Computed values

* LaSnSb<sub>2</sub> (space group C222<sub>1</sub>): r2SCAN+rVV10 total spin moment 0.00 μB per formula unit
* PbMg<sub>15</sub>Te<sub>16</sub> (space group P-4m2): DFT-r2SCAN net moment 0.00 μB/formula unit
* TmCuO2 (space group P63/mmc): DFT-HSE06 (remark: 4f moments left out) total spin moment 0.00 μB per formula unit
* CrTaAs<sub>2</sub> (space group P-3m1): optPBE-vdW net magnetic moment 0.00 μB per formula unit
* K<sub>2</sub>TaNiAs<sub>2</sub> (space group P-4m2): r2SCAN+rVV10 total spin moment 0.00 μB per formula unit
* TlNiCl3 (space group P63/mmc): r2SCAN+U total spin moment per formula unit 0.00 μB
* Hg<sub>2</sub>Ge<sub>2</sub>AsP<sub>3</sub> (space group C2): DFT-r2SCAN magnetic moment 0.00 μB per formula unit
* CuV<sub>2</sub>O<sub>6</sub> (space group Cmmm): DFT-HSE06 (remark: the magnetic order is undecided) magnetic moment 0.00 μB/formula unit
* CsAu (space group Cmcm): DFT-r2SCAN magnetic moment per formula unit 0.00 μB
* Co<sub>4</sub>N (space group P-3m1): DFT-r2SCAN net magnetisation 0.00 μB per formula unit
* GdFe2 (space group F-43m): PBEsol+U (remark: another spin order may be lower) net moment per formula unit 3.01 μB
* Zr<sub>2</sub>CS MAX phase: DFT-r2SCAN magnetic moment 0.00 μB/formula unit
* Sc<sub>4</sub>NbV<sub>3</sub>Si<sub>4</sub> (space group I-42m): BEEF-vdW (remark: doubtful: the cell isn't fully relaxed; another spin order may be lower) magnetic moment 2.05 μB/formula unit
* Co<sub>2</sub>HfGe (space group P6<sub>3</sub>/mmc): DFT-r2SCAN magnetic moment per formula unit 0.00 μB
* NiAs-type IrSn (space group P6<sub>3</sub>/mmc): DFT-r2SCAN net magnetic moment 0.00 μB/formula unit
* Zr<sub>3</sub>Ga<sub>2</sub>Ge<sub>3</sub>Te (space group Pmmn): DFT-r2SCAN magnetic moment 0.00 μB/formula unit
* NaCa3SiSb (space group Pmc21): DFT-r2SCAN net magnetic moment 0.00 μB per formula unit
* Ru<sub>3</sub>HgC (space group R-3m): RPBE (remark: another spin order may be lower) net moment per formula unit 0.71 μB
* LiCl (space group P6<sub>3</sub>mc): DFT-r2SCAN magnetic moment 0.00 μB per formula unit
* CrCl<sub>2</sub> (space group Pnnm): DFT-r2SCAN (remark: in its own antiferromagnetic order) total spin moment per formula unit 0.00 μB
* Gd<sub>4</sub>O<sub>5</sub>Se (space group P-3m1): DFT-PBE net magnetic moment 0.00 μB/formula unit
* Na<sub>2</sub>PdPtCuAg (space group Cm): DFT-r2SCAN total spin moment 0.00 μB per formula unit
* MgGa2SnN4 (space group Pmn21): DFT-r2SCAN magnetic moment 0.00 μB per formula unit
* BaCoPtO<sub>4</sub> (space group P1): r2SCAN+U total magnetic moment 0.00 μB per formula unit
* Ba<sub>2</sub>NiCoO<sub>6</sub> (space group C2/m): r2SCAN+U total spin moment 0.00 μB/formula unit
* Cu<sub>3</sub>O<sub>2</sub>F<sub>2</sub> (space group P2<sub>1</sub>/c): r2SCAN+U+rVV10 magnetic moment 0.00 μB/formula unit
* CsCrP2S7 (space group C2): DFT-r2SCAN magnetic moment per formula unit 0.00 μB
* Sc13Os3Br16 (space group Pnnm): r2SCAN+rVV10 total spin moment 1.00 μB/formula unit
* orthorhombic CaTiO3 (space group Pnma): DFT-r2SCAN total spin moment 0.00 μB per formula unit
* UAs2 (space group Pnma): HSE12s total magnetic moment 2.01 μB/formula unit
* Zn3Ga10GeAs14 (space group C2): DFT-r2SCAN total spin moment per formula unit 0.00 μB
* Nd2Hg5 (space group Ibam): DFT-r2SCAN (remark: 4f moments left out) magnetic moment 0.00 μB/formula unit